DFT results

At the r2SCAN level, Ca3Ni3Al in Cmcm shows an optical reflectivity R at 450 nm of 53 %, an optical reflectivity R at 550 nm of 52 %, an optical reflectivity R at 633 nm of 55 % and an optical reflectivity R at 650 nm of 56 %.